Be₃MgSeTe₃ in R3m was studied in PBEsol, where its lowest optical phonon at the zone centre (negative if imaginary) equals 34.81 cm⁻¹. PuO(OH) in P21/m was studied in r2SCAN+U, where its energy above hull equals 66 meV/atom and its density equals 9.17 g/cm³. Br₂I₂Li₂Mg in Cmmm was studied in r2SCAN with spin–orbit coupling, where its valence spin splitting equals 0.00 meV, its valence spin splitting coefficient α equals 0.00 eV Å, its conduction spin splitting equals 0.00 meV and its conduction spin splitting coefficient α equals 0.00 eV Å. O₇PtRb₄Si₂ in P1̄ was studied in r²SCAN, where its distance to the next valence band equals 0.13 eV. Within r2SCAN shifted to the HSE06 gap, KPd₂S₃ in R3̄m is found to have a computed onset above band gap of 0.04 eV, an onset of direct absorption at 10 per μm of 2.08 eV, a direct absorption at 589 nm of 13 per μm and an efficiency of an ideal solar cell 0.5 μm thick by direct absorption of 25.7 %. AgCaGaPd in R3m was studied in HSE06 (remark: doubtful: it includes the strain energy of another functional's geometry), where its formation energy equals -0.54 eV/atom. strontium nickel tungstate (Sr₂NiWO₆) in I4/m was studied in r²SCAN, where its net magnetic moment equals 0.00 μB/atom. LiTaO2 in P63/mmc was studied in r2SCANh, where its computed least direct gap equals 2.69 eV, its density equals 9.69 g/cm³ and its energy above competing phases equals -34 meV/atom. MgTiIr2 in Fm-3m was studied in r²SCAN, where its formation energy equals -0.86 eV/atom. BiPo₃Sb in R3m was studied in HSE06, where its computed least direct gap equals 0.05 eV and its computed band gap with spin-orbit coupling equals 0.00 eV. a-ZnO-SnO₂-In₂O₃ (molar ratio 76.9:20.5:2.6) was studied in r2SCAN+rVV10 (remark: a learned potential made the glass), where its density equals 5.95 g/cm³. Within r2SCAN+rVV10, In₃Sc₃Se₈Zr in R3̄m is found to have a colour CIELAB (L*) of 68, a colour CIELAB (a*) of -1, a colour CIELAB (b*) of -3 and a colour CIELAB (C*) of 3.